Calculations on Ba2SmInTe5 (Cmc21, No. 36) with r2SCAN yield a volume of the unit cell (Z = 4) of 1355 Å³. Calculations on W2Si (I4/mcm, No. 140) with r2SCAN yield a volume of the unit cell of 172.9 Å³, a number of atoms in the cell of 12 and a volume per atom of 14.41 Å³. With PBEsol, we obtain for Pd7In (Fm-3m) a volume of the unit cell (32 atoms) of 481.6 Å³. With MACE-MPA-0 (machine-learned potential), we obtain for AuNiPdSn (P3m1, No. 156) a volume of the unit cell of 75.84 Å³, a number of atoms in the cell of 4 and a volume per atom of 18.96 Å³. Calculations on YSc2Ga (Cmcm) with r2SCAN yield a volume of the unit cell (16 atoms) of 388.0 Å³. With r2SCAN, we obtain for Sc2AlN (P63/mmc, No. 194) a volume of the unit cell (8 atoms) of 129.0 Å³. With r2SCAN+rVV10, we obtain for Sn3S5Se (P3m1, No. 156) a volume of the unit cell of 211.8 Å³, a number of formula units Z of 1 and a volume per atom of 23.53 Å³. Calculations on NaAs4O6Br (P6/mmm) with r2SCAN+rVV10 yield a volume of the unit cell (12 atoms) of 205.3 Å³. With r2SCAN, we obtain for Mg2ZrAu (P-3, No. 147) a volume of the unit cell (Z = 12) of 983.0 Å³. With r2SCAN, we obtain for CeIrSb (P63mc, No. 186) a volume of the unit cell (6 atoms) of 137.3 Å³ and a volume per atom of 22.88 Å³. With PET-MAD-S 1.6 (machine-learned potential), we obtain for Cd3BeSSe3 (P3m1) a volume of the unit cell of 200.4 Å³, a number of atoms in the cell of 8 and a volume per atom of 25.05 Å³. With r2SCAN+rVV10, we obtain for Hg3Cd4Te6I2 (Cm) a volume of the unit cell of 1068 Å³ and a number of atoms in the cell of 30. With PET-OMAD-S (machine-learned potential), we obtain for Ag2B (Fm-3m) a volume of the unit cell of 169.3 Å³ and a number of formula units Z of 4. Calculations on ZnLa3O (Pm-3m, No. 221) with vdW-DF2 yield a volume of the unit cell (5 atoms) of 136.5 Å³. With PBEsol, we obtain for CdTe (P6422) a volume of the unit cell of 182.3 Å³ and a number of atoms in the cell of 6. With PBE, we obtain for Al2GaP2As (Imm2, No. 44) a volume of the unit cell (12 atoms) of 260.9 Å³. Calculations on SrNi2Ge (R-3m) with r2SCAN yield a volume of the unit cell (hexagonal axes) of 228.4 Å³ and a number of formula units Z of 3. With PBEsol, we obtain for MgAuAl (Cmcm) a volume of the unit cell (12 atoms) of 215.2 Å³. With PBE, we obtain for CdAs (Fm-3m, No. 225) a volume of the unit cell of 180.3 Å³, a number of atoms in the cell of 8 and a volume per atom of 22.54 Å³. Calculations on SnZn3Se3Te (R3m) with PBEsol yield a volume of the unit cell (hexagonal axes) of 642.5 Å³, a number of formula units Z of 3 and a volume per atom of 26.77 Å³. Calculations on TaVPt2 (Cmmm) with r2SCAN yield a volume of the unit cell of 122.8 Å³ and a number of formula units Z of 2. Calculations on elpasolite K2NaScF6 with r2SCAN yield a volume of the unit cell (40 atoms) of 600.4 Å³. With PBEsol, we obtain for CdHg4Se4Te (I-4m2, No. 119) a volume of the unit cell of 595.5 Å³ and a number of formula units Z of 2. Calculations on YScMnNiIr (C2, No. 5) with r2SCAN yield a volume of the unit cell (Z = 4) of 366.0 Å³ and a volume per atom of 18.30 Å³. With r2SCAN, we obtain for Y3GaSi (Pmc21) a volume of the unit cell of 246.4 Å³, a number of atoms in the cell of 10 and a volume per atom of 24.64 Å³. Calculations on Ba (Im-3m, No. 229) with r2SCAN yield a volume of the unit cell (2 atoms) of 130.1 Å³. With MACE-MPA-0 (machine-learned potential), we obtain for Mg2SnGeO6 (R3) a volume of the unit cell (hexagonal axes, 30 atoms) of 324.4 Å³. Calculations on Ca7Sn2GeN2 (Cmmm) with r2SCAN yield a volume of the unit cell of 561.1 Å³, a number of atoms in the cell of 24 and a volume per atom of 23.38 Å³. With r2SCAN+D4, we obtain for LiC32O4N2H33 (P1, No. 1) a volume of the unit cell (72 atoms) of 606.2 Å³ and a volume per atom of 8.420 Å³. Calculations on MnZnCd2In3 (C2/m, No. 12) with r2SCAN+rVV10 yield a volume of the unit cell (14 atoms) of 305.0 Å³ and a volume per atom of 21.79 Å³. With SevenNet-0 (machine-learned potential), we obtain for CaLaNi4As4 (P4/mmm, No. 123) a volume of the unit cell (Z = 1) of 170.8 Å³. Calculations on SO2 (P41212, No. 92) with SevenNet-l3i5 (machine-learned potential) yield a volume of the unit cell of 332.4 Å³ and a number of atoms in the cell of 12.